Q: What does DFT-HSE06 give for NaCrU2O8 in Cmmm?
A: The magnitude of the largest Cr magnetic moment within atomic spheres is 2.49 Bohr magnetons.

Task: estimate the DFT-r2SCAN result for YZr5O12 in P1, No. 1.
Answer: √⟨u_a²⟩ of Y at 298 K 0.066 Å, root mean square displacement (RMSD) of Y along the crystallographic b axis at 298 K 0.063 Å, rms displacement of Y along c at 298 K 0.067 Å, √⟨u_a²⟩ of Zr at 298 K 0.061 Å, root mean square displacement (RMSD) of Zr along the crystallographic b axis at 298 K 0.061 Å and rms displacement of Zr along c at 298 K 0.062 Å

Q: What does rVV10 give for 2H-tungsten diselenide (shear strain of +4.5% between the [1-100] and [11-20] directions)?
A: The softest optical mode frequency at q = 0 (negative if unstable) is 20.14 cm⁻¹.

Task: estimate the DFT-r2SCAN result for Sc3Rh5Si2 in P4/mbm, No. 127.
Answer: ρλ along the worst axis 206 ×10⁻¹⁶ Ω m²